First-principles data

amorphous silicon magnesium oxynitride (Mg/(Si+Mg) = 0.44, N/(N+O) = 0.28) was studied in r2SCAN meta-GGA (remark: a learned potential made the glass), where its energy of formation per atom equals -2.356 eV/atom.
monoclinic La2C2N4ClF (space group Pm, no. 6) was studied in DFT (PBEsol), where its ΔEf equals -1.51 eV/atom.
orthorhombic Cd2ZnS3 (space group Imm2, no. 44) was studied in GW (G₀W₀@r²SCAN), where its theoretical Eg equals 2.58 eV.
Within SCAN+rVV10, tetragonal HfAu2 (space group I4/mmm, no. 139) is found to have an average DOS within approximately ±0.2 eV of the Fermi level of 0.435 states/eV per atom and an average electron speed at the Fermi level of 3.711 10⁵ m/s.
Tin-site palladium in fluorite-type PtSn2 (space group Fm-3m, no. 225) (1 in 16) was studied in DFT (PBEsol) (remark: doubtful), where its substitution energy equals 0.21 eV.
Within r2SCAN meta-GGA, hexagonal TiWNi6 (space group P-6m2, no. 187) is found to have a DOS(EF) (with SOC) of 0.41 per eV per atom and a SOC-corrected cohesive energy of 5.20 eV/atom.
triclinic Hf6O11(CO3) (space group P-1, no. 2) was studied in r2SCAN meta-GGA, where its theoretical Eg equals 4.74 eV.
Aluminum on the sulfur site in CuAu-ordered copper aluminum disulfide was studied in HSE06 hybrid DFT, where its charge-state transition level (+/0) referenced to the VBM equals 1.03 eV, its charge-state transition level (+/0) under the CBM equals 1.72 eV, its charge-state transition level (0/−) referenced to the VBM equals 1.58 eV and its charge-state transition level (0/−) under the CBM equals 1.17 eV.
tetragonal KTaAs2 (space group I-42d, no. 122) (+1.6% biaxial strain in the (001) plane, other dimensions held) was studied in HSE06 hybrid DFT, where its mean nearest-neighbor separation equals 2.709 Å, its minimum first-shell coordination distance d_min of K equals 3.492 Å and its longest center-to-vertex distance in the K coordination polyhedron equals 3.492 Å.
Within r²SCAN+rVV10 and r²SCAN, defect chalcopyrite cadmium indium telluride (remark: signs depend on the cell's orientation) is found to have a piezoelectric matrix element e14 (stress-charge form) of 0.15 C/m2, a piezoelectric matrix element e15 (stress-charge form) of 0.03 C/m2, a piezoelectric matrix element e31 (stress-charge form) of 0.03 C/m2 and a piezoelectric matrix element e36 (stress-charge form) of 0.18 C/m2.
tetragonal RuAl3 (space group P4_2/mnm, no. 136) was studied in r2SCAN meta-GGA, where its in-plane (ab) electron effective mass equals 1.1 m_0 and its electron mass parallel to the c-axis equals 0.50 m_0.
Within r²SCAN+rVV10, amorphous Hf38Ba37Zr25 oxide (remark: a learned potential made the glass; this method failed its lab check; its conductivities tend to be low) is found to have a thermal conductivity (Allen-Feldman, 600 K) of 0.681 W m⁻¹ K⁻¹.
Within r2SCAN meta-GGA, tetragonal UNi2B2C (space group I4/mmm, no. 139) is found to have a U 6d PDOS at EF (states/eV/U atom) of 0.50, a U 5f PDOS at EF (states/eV/U atom) of 1.62, a Ni 3d PDOS at EF (states/eV/Ni atom) of 0.98, a B 2p PDOS at EF (states/eV/B atom) of 0.22 and a C 2p PDOS at EF (states/eV/C atom) of 0.066.
Within r2SCAN meta-GGA, tetragonal FePtNi (space group I4mm, no. 107) (+0.8% biaxial strain in the (110) plane) is found to have an average DOS within approximately ±0.2 eV of the Fermi level of 0.701 states/eV per atom, an average electron speed at the Fermi level of 4.557 10⁵ m/s, a near-EF spin polarization of -55.29 %, a highest spin moment of any atom of 3.217 μ_B, a strain energy of 1.177 meV per atom and an average in-plane stress (σxx + σyy)/2 (tensile > 0) of 1.833 GPa.
monoclinic Rb2KTlF6 (space group P2_1/c, no. 14) was studied in r2SCAN meta-GGA, where its energy above hull (E_hull) equals 0.0 meV per atom, its cohesive energy Ec equals 3.63 eV/atom, its density equals 4.49 g/cm3 and its formation energy E_f calculated with spin–orbit coupling (SOC) equals -2.650 eV/atom.
Within r²SCAN+rVV10, monoclinic Tl2TmYSe4 (space group P2/m, no. 10) is found to have an effective hole mass along the ab-plane normal of 0.16 m_0, a mh* along a of 0.46 m_0 and a hole effective mass along [010] of 0.46 m_0.
tetragonal Ba2Mg4GaSi3 (space group P-4m2, no. 115) was studied in r2SCAN meta-GGA, where its CIELAB lightness equals 70, its CIELAB a* equals -3, its color parameter b* equals -7 and its chroma in the CIE L*a*b* colour space equals 8.
Within r2SCAN meta-GGA, tetragonal Al4Si3 (space group P-4m2, no. 115) is found to have an atomic volume of 18.0 Å³/atom.
Mn3FeIr12 (space group Im-3m) was studied in r2SCAN meta-GGA, where its average DOS within approximately ±0.4 eV of the Fermi level equals 0.921 states/eV per atom, its near-EF spin polarization equals 52.74 % and its highest spin moment of any atom equals 3.137 μ_B.
Within r²SCAN with HSE06 band edges, N on O's site in Ti3O3N2 (space group Cmcm) (site 4c at 0 0.75 0.25) is found to have a charge-state transition level (3+/−) under the CBM of 2.37 eV.
orthorhombic Cd3Zn2TeSe4 (space group Imm2, no. 44) was studied in r²SCAN with spin-orbit coupling, where its r2SCAN spin splitting at the conduction band minimum equals 0.000 meV, its linear-in-k spin-splitting parameter of the conduction band edge from r²SCAN equals 0.07 eV Å, its Rashba contribution to the spin texture at the conduction band edge (r2SCAN) equals 74 %, its uniaxial spin fraction at the CB edge (r2SCAN) equals 94 %, its r²SCAN-calculated overall uniaxial share of spin polarisation at the conduction band edge equals 94 % and its r2SCAN VBM valley splitting equals 0.000 meV.
Within r2SCAN meta-GGA, trigonal Mg6Rh2Ir (space group P-3m1, no. 164) is found to have an elastic tensor component C11 of 169 GPa, an elastic tensor component C12 of 69.6 GPa, an elastic tensor component C13 of 42.5 GPa, an elastic tensor component C33 of 153 GPa, an elastic tensor component C44 of 42.1 GPa and an elastic tensor component C14 of -15.7 GPa.
calcium dialuminate (100) (C2/c)/magnesium fluoride (101) (P4_2/mnm) was studied in r²SCAN+rVV10 with HSE06 band edges, where its valence-band edge of CaAl4O7 above that of MgF2 equals 2.41 eV and its conduction-band edge of CaAl4O7 above that of MgF2 equals -1.34 eV.
Within r2SCAN meta-GGA, tetragonal K2Ag3F8 (space group P4/mmm, no. 123) is found to have a ⟨q_Bader⟩(K) of 0.91 e, a ⟨q_Bader⟩(Ag) of 1.21 e and a ⟨q_Bader⟩(F) of -0.68 e.
orthorhombic Hf2Zr2CN3 (space group Pmmm, no. 47) was studied in DFT (PBEsol), where its softest optical mode frequency at q = 0 (negative if unstable) equals 103.7 cm^-1, its electron-phonon interaction constant lambda equals 0.560 and its electron mean free path λ (300 K) equals 7.327 nm.
Within MACE-MPA-0 (machine-learned potential), rhombohedral InGa3P2As2 (space group R3m, no. 160) (remark: without LO-TO splitting) is found to have a highest Γ-point phonon frequency of 343 cm^-1.
Within DFT (PBEsol), Ta4O (space group P2/c) is found to have a ΔEf of -0.77 eV/atom.
tetragonal K2Sc2Bi2S (space group I4/mmm, no. 139) was studied in r²SCAN+rVV10, where its zz component of the S electric-field-gradient tensor in its principal axis system equals -0.68 ×10²¹ V/m², its (Vxx − Vyy)/Vzz at the S site equals 0.00, its absolute value of the nuclear quadrupole coupling constant of sulfur equals 1.14 MHz and its maximum sulfur nuclear quadrupole resonance (NQR) frequency equals 0.569 MHz.
tetragonal NbAgZn6 (space group P4/mmm, no. 123) was studied in r2SCAN meta-GGA, where its bare plasma frequency ωpl equals 4.89 eV, its rms electron group velocity at EF equals 5.68 ×10⁵ m/s, its ρλ equals 13.1 ×10⁻¹⁶ Ω m², its min. plasma freq. equals 3.90 eV, its ωp,max equals 5.31 eV and its ρλ product along the best axis equals 11.6 ×10⁻¹⁶ Ω m².
monoclinic KYP2O6 (space group C2/c, no. 15) was studied in r²SCAN shifted to the HSE06 gap, where its lowest photon energy with direct absorption coefficient α_dir ≥ 1 μm⁻¹ equals 6.29 eV, its theoretical absorption threshold measured from the band-gap energy equals 0.27 eV, its lowest photon energy with direct absorption coefficient α_dir ≥ 10 μm⁻¹ equals 7.06 eV, its direct absorption coefficient at 589 nm equals 0.00 per μm and its ideal solar conversion efficiency of a 0.5 micron thick PV cell without phonon-assisted absorption equals 0.0 %.
Within HSEsol, orthorhombic Rb4HfO2(O2)2 (space group P2_12_12, no. 18) is found to have a ΔEf of -1.74 eV/atom.
Within r2SCAN meta-GGA, Cu5SnAs (space group P4/mmm) is found to have a closest Cu–As contact distance of 2.44 Å, a Cu–Cu nearest-neighbor distance of 2.68 Å and a closest Cu–Sn contact distance of 2.68 Å.